Sc4Os7Si6 [No. 229]
functional: r2SCAN
unit-cell volume (34 atoms): 514.1 Å³